Calculations on kozyrevskite (Cu4O(AsO4)2) with HSE06 hybrid DFT yield a theoretical band gap of 3.45 eV.
Calculations on barium tetrafluoroborate (R-3m, #166) with r2SCAN meta-GGA yield a quadrupole coupling size (B) of 0.160 MHz and a highest NQR line (B) of 0.080 MHz.
Calculations on Th2N2Po (I4/mmm, #139) (elements: metals) with r2SCAN meta-GGA yield an energy of the cheapest swap of two unlike atoms of 11.97 eV.
With HSE06 hybrid DFT, we obtain for chalcopyrite copper indium selenide (temperature: 300) a lattice thermal conductivity in its best direction at 300 K by the Boltzmann equation in HSE06 of 7.27 W/(m K), a mean lattice thermal conductivity with one isotope of each element at 300 K by the Boltzmann equation in HSE06 of 6.89 W/(m K), a share of the heat-carrying phonons' scattering that is by four-phonon collisions at 300 K by the Boltzmann equation in HSE06 of 20.4 %, a free path beyond which half of the heat is carried at 300 K by the Boltzmann equation in HSE06 of 295.1 nm, a lattice thermal conductivity along a at 300 K by the Boltzmann equation in HSE06 of 6.64 W/(m K) and a lattice thermal conductivity along b at 300 K by the Boltzmann equation in HSE06 of 6.64 W/(m K). In experiments on it, the thermal conductivity is 3.7 W/(m K) (298 K).
With PET-MAD-S 1.6 (machine-learned potential), we obtain for PbWF6 (P312, #149) a volume of 17.0 Å³/atom.
With r2SCAN meta-GGA, we obtain for Co2NiInC (P4/mmm) a states at the Fermi level of 0.55 per eV per atom.
With r2SCAN meta-GGA, we obtain for Ba4Pd2Au (I-42d, #122) a shear modulus of 10.4 GPa, a Young's modulus of 27.4 GPa, a Poisson ratio of 0.33, a density of 6.57 g/cm³, a hydrostatic bulk modulus of 26.1 GPa and a universal anisotropy index of 0.91.
With r2SCAN meta-GGA, we obtain for K2(OH)Cl (P2_1/m, #11) a volume of 21.0 Å³/atom.
With HSE06 + SOC, we obtain for holes in CuGa3As2Se2 (P-4m2) a highest power factor over relaxation time (with a coefficient of at least 100 microvolt per K, 300 K) of 7.8 ×10¹⁰ W/(m K² s).
With r2SCAN+rVV10 with HSE06 band edges, we obtain for Si replacing Ga in Ga4GeSb2Te (I-42m, #121) (growth conditions most conducive to defect formation) (remark: further charges may be stable) a formation energy with Fermi level at valence band top (charge +1) of 0.67 eV and a formation energy with Fermi level at valence band top (charge -1) of 2.44 eV.
With DFT (PBEsol), we obtain for SrPdGa3 (I4mm, #107) an elastic constant C33 of 117.7 GPa, an elastic constant C44 of 34.60 GPa, a Drude plasma energy (mean over directions) of 5.749 eV, a Drude plasma energy (in the basal plane) of 6.011 eV, a Drude plasma energy (along c) of 5.187 eV and a resistivity times mean free path, ρλ (mean over directions) of 12.02 10⁻¹⁶ Ω m².
Calculations on conduction electrons in Sr3Ga2P4 (Pnnm, #58) with r2SCAN + SOC (remark: The undoped crystal's own electrons and holes change the coefficient by 10 μV/K or more up to 10¹⁸ per cm³ at 900 K, and the second set's often at heavier doping and lower temperature too. Those values hang on the gap, and on giving electrons and holes the same relaxation time. r2SCAN usually makes a gap too narrow. HSE06 gives these bands a gap of 1.20 eV) yield a Seebeck coefficient at 600 K (doping 1e+18 per cm³) of -570 μV/K, a Seebeck coefficient at 600 K (doping 1e+19 per cm³) of -374 μV/K, a Seebeck coefficient at 600 K (doping 1e+20 per cm³) of -182 μV/K and a Seebeck coefficient at 600 K (doping 1e+21 per cm³) of -30 μV/K.
With r2SCAN+rVV10 with HSE06 band edges, we obtain for α-Ta (110) on top of cubic InAs (110) (remark: this method failed a lab check: a barrier's change between two metals on one substrate) an electron barrier of -0.314 eV and a hole barrier of 0.605 eV.
With r2SCAN meta-GGA, we obtain for oxyapatite (Ca10O(PO4)6) an energy above hull of 3 meV/atom, a cohesive energy of 5.87 eV/atom and a density of 3.09 g/cm³.
With DFT (PBEsol), we obtain for Co6Ga2Al (C2/m, #12) a density of states within about 0.2 eV of the Fermi level of 1.087 states/eV per atom, a spin polarisation near the Fermi level of -64.82 % and a largest spin moment on one atom of 1.335 μB.
With r2SCAN meta-GGA, we obtain for Cu3Ag2Au4 (C2/m, #12) a colour CIELAB (L*) of 85, a colour CIELAB (a*) of 4, a colour CIELAB (b*) of 13 and a colour CIELAB (C*) of 14.
Calculations on KBa2AcS4 (P2/m, #10) with r2SCAN+rVV10 yield a mean Bader charge (K) of 0.79 e, a mean Bader charge (Ba) of 1.46 e, a mean Bader charge (Ac) of 2.07 e and a mean Bader charge (S) of -1.44 e.
With HSE06 hybrid DFT, we obtain for Na replacing Ti in geikielite (magnesium metatitanate) (R-3, #148) (1 out of 8) a lattice constant a of 5.088 Å, a lattice constant c of 14.01 Å, a mean distance from the doped site to its 6 nearest neighbours of 2.283 Å and a change in volume per atom of 2.813 %.
With r2SCAN meta-GGA, we obtain for BaPtF (R-3m, #166) a r2SCAN gap without the coupling of 0.54 eV.
Calculations on Cr2TiTe4 (C2/m, #12) with r2SCAN+rVV10 yield a formation energy of -0.61 eV/atom.
With r2SCAN+D3(BJ), we obtain for NbBSe (R-3m, #166) a volume of 15.0 Å³/atom.
Calculations on BaLaPd2 (P2_1/m, #11) with r2SCAN meta-GGA (remark: metallic, and in good metals electrons carry most of the heat) yield a bulk over shear modulus of 2.97, a longitudinal sound speed of 3.02 km/s, a transverse sound speed of 1.46 km/s, a mean sound speed of 1.64 km/s, a Debye temperature of 160 K and a minimum lattice thermal conductivity of 0.36 W/(m K).
With HSE06 hybrid DFT, we obtain for the H interstitial in La2MgGeO6 (R-3, #148) a transition level above valence band (+1/-1) of 4.11 eV and a transition level below conduction band (+1/-1) of 1.88 eV.
Calculations on Ga on Li's site in ferroelectric LiNbO3 (R3c) with DD-RSH-CAM (remark: further charges may be stable) yield a zero phonon line (hole capture at charge +1) of 4.84 eV, a relaxation energy (hole capture at charge +1) of 0.85 eV, a mean phonon energy (hole capture at charge +1) of 95 meV, a lower bound on the Huang Rhys factor (hole capture at charge +1) of 8.9, a classical barrier to nonradiative capture (hole capture at charge +1) of 4.71 eV and an emission peak if radiative (hole capture at charge +1) of 4.00 eV.